{"formula": "Rb2HfGe3O9", "sg": "P6_3/m", "xc": "r2SCAN with spin–orbit coupling", "spin-orbit-induced spin splitting in the valence band [meV]": 0.00, "coefficient α of the SOC-induced valence-band spin splitting [eV Å]": 0.00, "conduction-band spin splitting Δc [meV]": 0.00, "spin-splitting coefficient αCB [eV Å]": 0.00}
{"formula": "La2MgSnN", "sg": "P4/mmm", "xc": "r2SCAN", "stiffness matrix element C11 [GPa]": 150, "stiffness matrix element C12 [GPa]": 34.9, "stiffness matrix element C13 [GPa]": 51.5, "stiffness matrix element C33 [GPa]": 101, "stiffness matrix element C44 [GPa]": 65.1, "stiffness matrix element C66 [GPa]": 30.6}